Hg3CdS4 [Pmn21], Hg on Cd's site, in the growth that favours it most by r2SCAN+rVV10 with HSE06 band edges → formation energy at the VBM for charge state +2 0.10 eV, formation energy at the VBM for charge state 0 0.07 eV
gallium aluminum oxide Ga₃AlO₆ [R3̄], chlorine on the oxygen site, 18f position, fractional coordinates 0.01, 0.7, 0.12, synthesis conditions most favouring the defect by r2SCAN with HSE06 band edges → formation energy at the VBM for charge state 0 4.74 eV
K2Te3 [Pnma], K vacancy, in the growth that favours it most by r2SCAN+rVV10 with HSE06 band edges (remark: further charges may be stable) → formation energy at the VBM for charge state -1 1.17 eV
InGeO₃ [P3̄1m], nitrogen on the oxygen site, in the growth regime where the defect forms most readily by r2SCAN with HSE06 band edges (remark: further charges may be stable) → formation energy at the VBM for charge state 0 2.72 eV, formation energy at the VBM for charge state -1 4.46 eV
copper indium aluminum telluride Cu₂InAlTe₄ [I4̄2m], antisite copper on the indium sublattice, in the growth regime where the defect forms most readily by r2SCAN+rVV10 with HSE06 band edges (remark: further charges may be stable) → formation energy at the VBM for charge state -1 1.17 eV, formation energy at the VBM for charge state -2 1.62 eV
sodium tantalum oxide NaTa₃O₈ [Ibam], carbon on the oxygen site, Wyckoff site 16k, x = 0.19, y = 0.36, z = 0.3, growth conditions minimizing the defect formation energy by r2SCAN with HSE06 band edges (remark: further charges may be stable) → formation energy at the VBM for charge state -2 10.44 eV
lanthanum bismuth sulfide La₄Bi₂S₉ [Pnma], sulfur vacancy, 4c site (0.5, 0.25, 0.61), most favorable growth conditions for this defect by r2SCAN+rVV10 with HSE06 band edges (remark: further charges may be stable) → formation energy at the VBM for charge state +2 -0.82 eV, formation energy at the VBM for charge state +1 0.44 eV, formation energy at the VBM for charge state 0 1.44 eV
Li3Zn2SbO6 [C2/m], Zn on Sb's site, in the growth that favours it most by r2SCAN with HSE06 band edges (remark: further charges may be stable) → formation energy at the VBM for charge state -2 6.55 eV, formation energy at the VBM for charge state -3 8.76 eV
lanthanum indium sulfide LaInS₃ [Pnma], hydrogen at an interstitial site, in the growth regime where the defect forms most readily by r2SCAN with HSE06 band edges → formation energy at the VBM for charge state +1 0.10 eV, formation energy at the VBM for charge state -1 3.36 eV
luzonite-type InGa₃N₄, antisite nitrogen on the indium sublattice, host decomposition products as atomic reservoirs by r2SCAN with HSE06 band edges (remark: further charges may be stable) → formation energy at the VBM for charge state +2 4.67 eV, formation energy at the VBM for charge state +1 5.33 eV, formation energy at the VBM for charge state 0 7.39 eV
Ag₂InBS₄ [I4̄], magnesium on the indium site, in the growth regime where the defect forms most readily by r2SCAN with HSE06 band edges → formation energy at the VBM for charge state 0 0.99 eV, formation energy at the VBM for charge state -1 1.10 eV
barium zinc tin sulfide BaZnSnS₄ [Fdd2], antisite tin on the zinc sublattice, Wyckoff position 16b at (0.11, 0.12, 0.75), most favourable chemical potential limit for the defect by r2SCAN+rVV10 with HSE06 band edges (remark: further charges may be stable) → formation energy at the VBM for charge state +2 -2.16 eV, formation energy at the VBM for charge state +1 -0.68 eV, formation energy at the VBM for charge state 0 0.91 eV
copper beryllium tin sulfide Cu₂BeSnS₄ [I4̄2m], nitrogen on the sulfur site, in the growth regime where the defect forms most readily by r2SCAN with HSE06 band edges → formation energy at the VBM for charge state 0 2.06 eV, formation energy at the VBM for charge state -1 2.86 eV
CdAlSbS [R3m], interstitial H, in the growth that favours it most by r2SCAN+rVV10 with HSE06 band edges → formation energy at the VBM for charge state +1 1.33 eV, formation energy at the VBM for charge state -1 2.49 eV
β-InSe [P6₃/mmc], chlorine on the selenium site, in the growth regime where the defect forms most readily by r2SCAN+rVV10 with HSE06 band edges (remark: further charges may be stable) → formation energy at the VBM for charge state +1 0.05 eV, formation energy at the VBM for charge state -1 2.33 eV
cubic K₃Sb, strontium on the potassium site, 8c site (0.25, 0.25, 0.25), most favorable growth conditions for this defect by r2SCAN+rVV10 with HSE06 band edges → formation energy at the VBM for charge state +1 -0.96 eV, formation energy at the VBM for charge state 0 0.49 eV
KZn₂(BO₃)Cl₂ [R32], boron vacancy, in the growth regime where the defect forms most readily by r2SCAN with HSE06 band edges → formation energy at the VBM for charge state +3 3.21 eV, formation energy at the VBM for charge state +2 2.38 eV, formation energy at the VBM for charge state +1 3.08 eV, formation energy at the VBM for charge state 0 5.16 eV, formation energy at the VBM for charge state -1 7.48 eV, formation energy at the VBM for charge state -2 10.41 eV
lanthanum yttrium oxide La₃YO₆ [R3̄], zirconium on the lanthanum site, in the growth regime where the defect forms most readily by r2SCAN with HSE06 band edges → formation energy at the VBM for charge state +1 -3.37 eV, formation energy at the VBM for charge state 0 1.57 eV, formation energy at the VBM for charge state -1 6.82 eV
SiO₂ [I4̄2d], boron on the silicon site, in the growth regime where the defect forms most readily by r2SCAN with HSE06 band edges (remark: further charges may be stable) → formation energy at the VBM for charge state 0 1.54 eV, formation energy at the VBM for charge state -1 4.92 eV
inverse spinel Zn₂SnO₄ [P4₁22], tin vacancy, in the growth regime where the defect forms most readily by r2SCAN with HSE06 band edges (remark: further charges may be stable) → formation energy at the VBM for charge state +3 4.45 eV, formation energy at the VBM for charge state +2 4.57 eV, formation energy at the VBM for charge state +1 5.13 eV, formation energy at the VBM for charge state 0 6.27 eV, formation energy at the VBM for charge state -1 8.04 eV, formation energy at the VBM for charge state -2 10.31 eV
ErCuS2 [Pnma], Er vacancy, in the growth that favours it most by r2SCAN with HSE06 band edges → formation energy at the VBM for charge state -3 4.93 eV
Ruddlesden-Popper Sr₂SnO₄ [I4/mmm], strontium self-interstitial, in the growth regime where the defect forms most readily by r2SCAN with HSE06 band edges (remark: further charges may be stable) → formation energy at the VBM for charge state +2 -2.12 eV, formation energy at the VBM for charge state +1 2.35 eV, formation energy at the VBM for charge state 0 6.84 eV
aluminum antimonide AlSb, antisite aluminum on the antimony sublattice, in the growth regime where the defect forms most readily by r2SCAN+rVV10 with HSE06 band edges (remark: further charges may be stable) → formation energy at the VBM for charge state 0 2.45 eV, formation energy at the VBM for charge state -1 2.95 eV, formation energy at the VBM for charge state -2 3.93 eV
tetragonal perovskite SrSnO₃, hydrogen at an interstitial site, in the growth regime where the defect forms most readily by r2SCAN with HSE06 band edges → formation energy at the VBM for charge state +1 -1.77 eV, formation energy at the VBM for charge state 0 1.70 eV